Within HSE06, tetragonal ordered LiBr₀.₅I₀.₅ in I4̄2d is found to have a theoretical band gap of 5.5 eV.
orthorhombic TlAgSeS in I2₁2₁2₁ was studied in HSE06, where its theoretical band gap equals 0.2 eV.
Within PBEsol, orthorhombic VPtGa in Cmcm is found to have a theoretical band gap of 0.0 eV.
rhombohedral K₄HgAs₂ in R3̄m was studied in HSE06, where its theoretical band gap equals 1.4 eV.
Within GW (G0W0@r²SCAN), rhombohedral CsBiTe₂ in R3m is found to have a theoretical band gap of 1.8 eV.
Within r2SCAN, hexagonal BaZnIn in P6₃/mmc is found to have a theoretical band gap of 0.0 eV.
Within HSEsol, trigonal Pt₄S₃Se₃Te₂ in P3m1 is found to have a theoretical band gap of 0.2 eV.
rhombohedral SrMgS₂O₈ in R3̄ was studied in HSE06, where its theoretical band gap equals 8.1 eV.